{"formula": "CuMg2AlS4", "sg": "I-4", "xc": "PET-OMAD-S (machine-learned potential)", "lowest optical phonon at the zone centre (negative if imaginary) [cm⁻¹]": 95.28}
{"formula": "Ni₂RhIr₂", "sg": "Immm, #71", "xc": "r2SCAN", "shear modulus [GPa]": 137, "Young's modulus [GPa]": 351}
{"formula": "Cmc21 Ag2GeS3(100) on P63mc CdSe(10-10)", "xc": "r2SCAN+rVV10", "work of separation [J/m²]": 0.331, "shortest distance across [Å]": 2.65, "interface dipole [eV]": 0.00943}
{"formula": "Nb₃CoNi₂Si₃", "sg": "P3m1, #156", "xc": "MACE-MPA-0 (machine-learned potential)", "energy of formation [eV per atom]": -0.15}
{"formula": "perovskite potassium copper fluoride", "sg": "I4/mcm, #140", "xc": "BEEF-vdW", "remark": "in its own antiferromagnetic order", "net moment [μB per atom]": 0.00}
{"formula": "ScSe2", "sg": "C2/m", "case": "holes", "xc": "HSE06 + spin-orbit coupling", "Seebeck coefficient at 600 K (doping 1e+18 per cm³) [μV/K]": 527, "Seebeck coefficient at 600 K (doping 1e+19 per cm³) [μV/K]": 331, "Seebeck coefficient at 600 K (doping 1e+20 per cm³) [μV/K]": 156, "Seebeck coefficient at 600 K (doping 1e+21 per cm³) [μV/K]": 71}
{"formula": "Ge₀.₃₃Ti₀.₂₇Si₀.₂₄Ta₀.₁₆O₂.₀₈ glass", "xc": "r2SCAN+rVV10", "remark": "a learned potential made the glass", "density [g/cm³]": 3.894, "Young's modulus [GPa]": 54.284, "mean coordination of the cations": 4.446, "mean bond length [Å]": 1.786, "formation energy [eV/atom]": -2.632}
{"formula": "film of rutile IrO₂(100) on orthorhombic ZnSiN₂(010)", "xc": "r2SCAN+rVV10 with HSE06 band edges", "remark": "this method failed a lab check: a barrier's change between two metals on one substrate", "electron barrier [eV]": 2.83, "hole barrier [eV]": 2.05}
{"formula": "Sc₃RhC₄", "sg": "C2/m, #12", "xc": "r2SCAN + spin-orbit coupling", "remark": "The undoped crystal's own electrons and holes change the coefficient by 10 μV/K or more up to 10²¹ per cm³ at 300 K, up to 10²¹ at 600 K and up to 10²¹ at 900 K, and the second set's often at heavier doping and lower temperature too. Those values hang on the overlap, and on giving electrons and holes the same relaxation time. r2SCAN can close a real gap", "undoped conductivity over relaxation time (third, 300 K) [×10¹⁸ per Ω m s]": 35, "undoped conductivity over relaxation time (third, 600 K) [×10¹⁸ per Ω m s]": 37, "undoped conductivity over relaxation time (third, 900 K) [×10¹⁸ per Ω m s]": 39}
{"formula": "Ba6ON2F3", "sg": "C2/m", "xc": "r2SCAN", "field gradient Vzz (O) [×10²¹ V/m²]": 0.49, "field gradient's asymmetry (O)": 0.31, "quadrupole coupling size (O) [MHz]": 0.304, "highest NQR line (O) [MHz]": 0.090, "field gradient Vzz (N) [×10²¹ V/m²]": 0.42, "field gradient's asymmetry (N)": 0.00}
{"formula": "Ba₃PbO₅(100) surface", "sg": "P4/ncc, #130", "xc": "r2SCAN+rVV10", "surface energy [J/m²]": 0.76}
{"formula": "Ti4TaRh5", "sg": "P4/mmm", "xc": "r2SCAN", "colour CIELAB (L*)": 77, "colour CIELAB (a*)": 1, "colour CIELAB (b*)": 2, "colour CIELAB (C*)": 2}